First-principles data

r²SCAN+DMFT at 600 K with no U on the anions and a fixed double counting predicts that CoZr2Se4 in C2/m has a DMFT-calculated visible light transmission (VLT) through a 10 nm metal layer of 48 %, a paramagnetic gap from the DMFT optics calculation of 0.0 eV, an optical spectral weight ratio SW_DMFT/SW_band (0.5 eV cutoff) of 94 %, a DMFT absorption coefficient at 5000 nm of 26.4 per μm, a R(5000 nm) from DMFT of 87 % and a solar-weighted absorptance of a smooth, flat surface from dynamical mean-field theory of 66.8 %.